{"formula": "C₁₅H₁₇N₃O₂S", "sg": "P1̄", "xc": "r2SCAN with spin–orbit coupling", "energy separation of the spin-split valence bands [meV]": 0.00, "coefficient α of the SOC-induced valence-band spin splitting [eV Å]": 0.00, "conduction band spin-splitting energy [meV]": 0.00, "conduction-band spin-splitting coefficient α [eV Å]": 0.00}
{"formula": "AlYSr₂S₅", "sg": "Cmc2₁", "xc": "r2SCAN with spin–orbit coupling", "energy separation of the spin-split valence bands [meV]": 0.00, "coefficient α of the SOC-induced valence-band spin splitting [eV Å]": 0.06, "conduction band spin-splitting energy [meV]": 0.00}
{"formula": "tungsten ditelluride (WTe₂)", "sg": "P6̄m2", "xc": "r2SCAN with spin–orbit coupling", "energy separation of the spin-split valence bands [meV]": 59, "conduction band spin-splitting energy [meV]": 3}
{"formula": "Pb₃RbCl₇", "sg": "C2/m", "xc": "r2SCAN with spin–orbit coupling", "energy separation of the spin-split valence bands [meV]": 0.00, "coefficient α of the SOC-induced valence-band spin splitting [eV Å]": 0.00, "conduction band spin-splitting energy [meV]": 0.00, "conduction-band spin-splitting coefficient α [eV Å]": 0.00}